tetragonal BaSrF in P4/nmm, tetragonal, (203) slab by r²SCAN → surface energy σ 0.4 J/m²
cubic LiRuIn2 in Fm-3m, cubic, (111) slab by GGA-PBEsol → surface energy σ 1.0 J/m²
monoclinic InGa2Al2Sb5 in C2, monoclinic, (102) slab by r2SCAN+rVV10 → surface energy σ 0.7 J/m²
hexagonal Ba4Nb2O9 in P63/m, hexagonal, (0001) slab, half a layer of Ba termination above 3 O by r²SCAN → surface energy σ 0.6 J/m²
cubic elemental cadmium in Fm-3m, cubic, (111) slab by r²SCAN → surface energy σ 0.4 J/m²; vs lab value: Cd (phase not stated): mean surface energy = 0.67 J/m² (573 K)
RbIrTaO6 in P4122, (112) surface by r²SCAN (remark: perhaps lowered by a distortion) → surface energy σ 0.8 J/m²
monoclinic NiIrP6 in C2/m, monoclinic, (10-1) slab by r²SCAN → surface energy σ 1.1 J/m²
tetragonal SrPd2InSi in P4/nmm, tetragonal, (100) slab, d_slab = 8.7 Å by GGA-PBEsol → surface energy σ 1.0 J/m²
hexagonal Er3NiRhSi4 in P-6, hexagonal, (10-11) slab, treated as non-magnetic by r2SCAN+rVV10 → surface energy σ 1.8 J/m²
TiIrP in Pnma, (100) surface, ending in Ti over Ir by r²SCAN → surface energy σ 2.3 J/m²
trigonal AgAuPdSn in P3m1, trigonal, (11-20) slab, d_slab = 7.7 Å by GGA-PBEsol → surface energy σ 0.8 J/m²
rhombohedral Zr2MnFe3 in R-3m, rhombohedral, (01-15) slab by r²SCAN → surface energy σ 2.3 J/m²